DFT results

At the r2SCAN level, orthorhombic copper germanate shows a net magnetic moment of 0.00 μB/formula unit.